compound  space group  method  result
Gd2Ru3Ge5  Ibam, No. 72  r2SCAN  modulus of rigidity 75.8 GPa; E 194 GPa; negative ratio of transverse to axial strain 0.28; mass density 9.20 g cm⁻³; K 146 GPa; A_U 0.13
Mg3Se2S  P-3m1, No. 164  r2SCAN+rVV10  modulus of rigidity 51 GPa; E 124 GPa
Hf3Pd3Sb4  I-43d, No. 220  r2SCAN  modulus of rigidity 49.9 GPa; E 133 GPa; negative ratio of transverse to axial strain 0.33; mass density 10.8 g cm⁻³; K 128 GPa; A_U 0.03
Sc4SiSe3  P2/c, No. 13  r2SCAN  modulus of rigidity 53.8 GPa; E 133 GPa; negative ratio of transverse to axial strain 0.23; mass density 4.50 g cm⁻³; K 82.5 GPa; A_U 0.42
MgTi4Co5  P4/mmm, No. 123  r2SCAN  modulus of rigidity 86 GPa; E 212 GPa
Ba3Sc2O6  I4/mmm, No. 139  r2SCAN  modulus of rigidity 48.5 GPa; E 126 GPa; negative ratio of transverse to axial strain 0.29; mass density 5.39 g cm⁻³; K 102 GPa; A_U 0.58
Ca3Au2Bi  P-3m1, No. 164  r2SCAN  modulus of rigidity 19.6 GPa; E 51.0 GPa; negative ratio of transverse to axial strain 0.30; mass density 7.61 g cm⁻³; K 39.9 GPa; A_U 0.79
Au4In3Sn2Sb  P3m1, No. 156  r2SCAN  modulus of rigidity 15.7 GPa; E 44.1 GPa; negative ratio of transverse to axial strain 0.41; mass density 10.4 g cm⁻³; K 77.8 GPa; A_U 0.86
Sc3Ge7  Cmmm, No. 65  r2SCAN  modulus of rigidity 45.5 GPa; E 116 GPa; negative ratio of transverse to axial strain 0.28; mass density 5.89 g cm⁻³; K 85.4 GPa; A_U 0.35
BaCaAsF  P4/nmm, No. 129  r2SCAN+rVV10  modulus of rigidity 17.4 GPa; E 45.5 GPa; negative ratio of transverse to axial strain 0.31; mass density 4.29 g cm⁻³; K 38.1 GPa; A_U 1.3
tetragonal perovskite SrTaO2N  -  r2SCAN  modulus of rigidity 133 GPa; E 325 GPa; negative ratio of transverse to axial strain 0.22; mass density 8.07 g cm⁻³; K 193 GPa; A_U 0.12
La2TaMoN5  P21, No. 4  r2SCAN  modulus of rigidity 57.6 GPa; E 141 GPa; negative ratio of transverse to axial strain 0.23; mass density 8.08 g cm⁻³